Simulation summary

| crystal | space group | system | method | result |
|---|---|---|---|---|
| In2CaO4 | Fd-3m, cubic | H_i defect, at the allowed chemical potentials that minimize its formation energy | r²SCAN with HSE06 band edges | defect formation energy at mid-gap 0.33 eV |
| cubic double perovskite BiBaO3 | - | - | r2SCAN meta-GGA | Fermi-level DOS including spin-orbit effects 0.04 per eV per atom |
| Co8YLa3P8 | P4/mmm, tetragonal | - | r2SCAN meta-GGA | mean net atomic charge of La from Bader analysis 1.55 e; mean net atomic charge of Y from Bader analysis 1.72 e; mean net atomic charge of Co from Bader analysis 0.06 e; mean net atomic charge of P from Bader analysis -0.86 e |
| ZnCdS2 | R3m, rhombohedral | (11-20) surface | r²SCAN+rVV10 | specific surface energy 0.55 J m⁻² |